DFT (r2SCAN) gives CaMg<sub>8</sub>Ir<sub>4</sub> intermetallic (I4/mmm, No. 139) a unscreened plasma energy of free electrons of 3.90 eV, a least unscreened plasma energy over polarisations of 3.47 eV, a lowest plasmon of 11.19 eV, a plasmonic quality −ε1/ε2 at 633 nm of 0.22, a sunlight absorbed by an opaque piece of 42 % and a daylight through a 10 nm film of 36 %.

DFT (r2SCAN) predicts that titanium tantalum germanide (Ti<sub>4</sub>Ta<sub>2</sub>Ge<sub>5</sub>) (Ibam, No. 72) has a unscreened plasma energy of free electrons of 1.68 eV, a least unscreened plasma energy over polarisations of 1.32 eV, a lowest plasmon of 19.15 eV, a sunlight absorbed by an opaque piece of 46 %, a daylight through a 10 nm film of 21 % and a width of hyperbolic range of 0.00 eV.

r2SCAN+rVV10 gives KEuGeS<sub>4</sub> (P2<sub>1</sub>, No. 4) a unscreened plasma energy of free electrons of 0.63 eV, a least unscreened plasma energy over polarisations of 0.27 eV, a lowest plasmon of 15.61 eV, a sunlight absorbed by an opaque piece of 85 %, a daylight through a 10 nm film of 92 % and a width of hyperbolic range of 0.00 eV.

DFT (r2SCAN) predicts that YMg<sub>3</sub> intermetallic (Pm-3m, No. 221) has a unscreened plasma energy of free electrons of 3.48 eV, a lowest plasmon of 11.29 eV, a plasmonic quality −ε1/ε2 at 633 nm of 0.53, a sunlight absorbed by an opaque piece of 38 %, a daylight through a 10 nm film of 41 % and a mean interband ε2 from 800 to 2500 nm of 38.

DFT (r2SCAN) predicts that BaAg<sub>2</sub>Au<sub>4</sub> intermetallic (I4/mmm, No. 139) has a unscreened plasma energy of free electrons of 4.79 eV, a least unscreened plasma energy over polarisations of 3.83 eV, a plasmonic quality −ε1/ε2 at 633 nm of 0.42, a sunlight absorbed by an opaque piece of 40 %, a daylight through a 10 nm film of 29 % and a width of hyperbolic range of 0.00 eV.

DFT (r2SCAN) predicts that SrCuP2 (Cmcm) has a unscreened plasma energy of free electrons of 5.62 eV, a least unscreened plasma energy over polarisations of 1.23 eV, a lowest plasmon of 14.73 eV, a sunlight absorbed by an opaque piece of 44 % and a width of hyperbolic range of 1.31 eV.

DFT (r2SCAN) predicts that LaRh<sub>6</sub>SiAs<sub>3</sub> (P-6m2, No. 187) has a unscreened plasma energy of free electrons of 3.32 eV, a lowest plasmon of 17.93 eV, a sunlight absorbed by an opaque piece of 47 %, a daylight through a 10 nm film of 19 %, a width of hyperbolic range of 0.00 eV and a mean interband ε2 from 800 to 2500 nm of 24.

DFT (r2SCAN) predicts that Mg<sub>8</sub>Rh<sub>2</sub>Cu intermetallic (C2/m, No. 12) has a unscreened plasma energy of free electrons of 5.06 eV, a least unscreened plasma energy over polarisations of 4.94 eV, a lowest plasmon of 12.57 eV, a plasmonic quality −ε1/ε2 at 633 nm of 0.36, a sunlight absorbed by an opaque piece of 31 % and a daylight through a 10 nm film of 24 %.

DFT (r2SCAN) predicts that ordered Zr<sub>0.5</sub>Ti<sub>1.5</sub>CS (P3m1, No. 156) has a unscreened plasma energy of free electrons of 2.70 eV, a least unscreened plasma energy over polarisations of 2.16 eV, a lowest plasmon of 9.35 eV, a sunlight absorbed by an opaque piece of 48 %, a daylight through a 10 nm film of 37 % and a width of hyperbolic range of 0.00 eV.

DFT (r2SCAN) predicts that yttrium ruthenium silicide (YRu<sub>4</sub>Si<sub>2</sub>) (P4<sub>2</sub>/mnm, No. 136) has a unscreened plasma energy of free electrons of 2.89 eV, a lowest plasmon of 19.71 eV, a sunlight absorbed by an opaque piece of 40 %, a daylight through a 10 nm film of 14 %, a width of hyperbolic range of 0.00 eV and a mean interband ε2 from 800 to 2500 nm of 41.

DFT (r2SCAN) gives calcium silver oxide (CaAgO<sub>2</sub>) (Pmma, No. 51) a unscreened plasma energy of free electrons of 3.68 eV, a least unscreened plasma energy over polarisations of 1.31 eV, a lowest plasmon of 3.25 eV, a width of clear window above plasmon of 0.00 eV, a sunlight absorbed by an opaque piece of 57 % and a daylight through a 10 nm film of 54 %.

DFT (r2SCAN) predicts that Hf<sub>3</sub>Cu<sub>2</sub>In<sub>3</sub> intermetallic (P-62m, No. 189) has a unscreened plasma energy of free electrons of 2.63 eV, a least unscreened plasma energy over polarisations of 2.40 eV, a lowest plasmon of 13.93 eV, a sunlight absorbed by an opaque piece of 44 %, a daylight through a 10 nm film of 22 % and a width of hyperbolic range of 0.00 eV.

DFT (r2SCAN) gives RhAgZn2 (P4/mmm) a unscreened plasma energy of free electrons of 4.95 eV, a least unscreened plasma energy over polarisations of 4.62 eV, a lowest plasmon of 13.06 eV, a sunlight absorbed by an opaque piece of 43 %, a daylight through a 10 nm film of 28 % and a width of hyperbolic range of 0.00 eV.

DFT (r2SCAN) predicts that CaSc<sub>3</sub>Pt<sub>4</sub> intermetallic (P4/mmm, No. 123) has a unscreened plasma energy of free electrons of 6.02 eV, a least unscreened plasma energy over polarisations of 5.05 eV, a lowest plasmon of 11.55 eV, a plasmonic quality −ε1/ε2 at 633 nm of 0.84, a sunlight absorbed by an opaque piece of 34 % and a daylight through a 10 nm film of 46 %.

DFT (r2SCAN) gives ordered PdIn<sub>0.25</sub>Al<sub>0.75</sub> (R3, No. 146) a unscreened plasma energy of free electrons of 4.46 eV, a lowest plasmon of 16.83 eV, a plasmonic quality −ε1/ε2 at 633 nm of 0.21, a sunlight absorbed by an opaque piece of 42 %, a daylight through a 10 nm film of 29 % and a width of hyperbolic range of 0.00 eV.

DFT (r2SCAN) gives ScZrZn<sub>17</sub> intermetallic (R3m, No. 160) a unscreened plasma energy of free electrons of 3.93 eV, a least unscreened plasma energy over polarisations of 3.85 eV, a lowest plasmon of 13.02 eV, a sunlight absorbed by an opaque piece of 39 %, a daylight through a 10 nm film of 16 % and a width of hyperbolic range of 0.00 eV.

DFT (r2SCAN) predicts that Cu<sub>8</sub>Zn<sub>2</sub>Al intermetallic (Immm, No. 71) has a unscreened plasma energy of free electrons of 7.71 eV, a least unscreened plasma energy over polarisations of 7.21 eV, a lowest plasmon of 11.23 eV, a plasmonic quality −ε1/ε2 at 633 nm of 3.2, a sunlight absorbed by an opaque piece of 18 % and a daylight through a 10 nm film of 47 %.

DFT (r2SCAN) gives strontium gold indium silicide (Sr<sub>2</sub>Au<sub>4</sub>InSi<sub>3</sub>) (P-4m2, No. 115) a unscreened plasma energy of free electrons of 5.47 eV, a least unscreened plasma energy over polarisations of 5.31 eV, a lowest plasmon of 13.10 eV, a plasmonic quality −ε1/ε2 at 633 nm of 0.07, a sunlight absorbed by an opaque piece of 38 % and a daylight through a 10 nm film of 30 %.

DFT (r2SCAN) predicts that Pd3Pt2Zn (Cmmm) has a unscreened plasma energy of free electrons of 5.51 eV, a least unscreened plasma energy over polarisations of 4.77 eV, a plasmonic quality −ε1/ε2 at 633 nm of 0.88, a sunlight absorbed by an opaque piece of 26 %, a daylight through a 10 nm film of 22 % and a width of hyperbolic range of 0.00 eV.

DFT (r2SCAN) gives Ta<sub>4</sub>VW<sub>5</sub> intermetallic (P4/mmm, No. 123) a unscreened plasma energy of free electrons of 7.43 eV, a least unscreened plasma energy over polarisations of 6.87 eV, a plasmonic quality −ε1/ε2 at 633 nm of 0.14, a sunlight absorbed by an opaque piece of 35 %, a daylight through a 10 nm film of 24 % and a width of hyperbolic range of 0.00 eV.

DFT (r2SCAN) gives AuSn (Cmcm) a unscreened plasma energy of free electrons of 8.85 eV, a least unscreened plasma energy over polarisations of 7.95 eV, a lowest plasmon of 11.13 eV, a plasmonic quality −ε1/ε2 at 633 nm of 2.0, a sunlight absorbed by an opaque piece of 18 % and a daylight through a 10 nm film of 26 %.

DFT (r2SCAN) predicts that Sr2PdAuP2 (P-6m2) has a unscreened plasma energy of free electrons of 3.80 eV, a least unscreened plasma energy over polarisations of 0.20 eV, a lowest plasmon of 1.70 eV, a width of clear window above plasmon of 0.00 eV, a sunlight absorbed by an opaque piece of 57 % and a daylight through a 10 nm film of 41 %.

DFT (r2SCAN) predicts that yttrium ruthenium germanide (Y<sub>2</sub>Ru<sub>3</sub>Ge<sub>5</sub>) (Ibam, No. 72) has a unscreened plasma energy of free electrons of 1.55 eV, a least unscreened plasma energy over polarisations of 0.86 eV, a lowest plasmon of 18.41 eV, a sunlight absorbed by an opaque piece of 52 %, a daylight through a 10 nm film of 26 % and a width of hyperbolic range of 0.00 eV.

DFT (r2SCAN) gives Ni<sub>2</sub>RuPtAl<sub>4</sub> intermetallic (R-3m, No. 166) a unscreened plasma energy of free electrons of 5.14 eV, a least unscreened plasma energy over polarisations of 4.77 eV, a lowest plasmon of 20.28 eV, a plasmonic quality −ε1/ε2 at 633 nm of 0.56, a sunlight absorbed by an opaque piece of 38 % and a daylight through a 10 nm film of 41 %.